Within r²SCAN+rVV10, Sr(OH)₂·2H₂O in #41 is found to have a total spin moment per formula unit of 0.00 μB.